{"formula": "rock-salt rubidium iodide", "sg": "Fm-3m", "xc": "PBEsol", "Hill shear modulus [GPa]": 5.30, "aggregate Young's modulus Y (VRH) [GPa]": 13.71, "elastic constant C11 [GPa]": 27.36, "elastic constant C12 [GPa]": 2.93, "elastic constant C44 [GPa]": 2.79, "experiment": "shear modulus = 5.03 GPa (NaCl structure, polycrystal, 298 K, Voigt-Reuss-Hill average of single-crystal constants, from single-crystal elastic constants), Young's modulus = 13 GPa (polycrystal, 298 K), C11 = 25.85 GPa (rock salt, single crystal), C12 = 3.6 GPa, C44 = 2.78 GPa (NaCl structure, single crystal, 298 K, adiabatic, ultrasonic)"}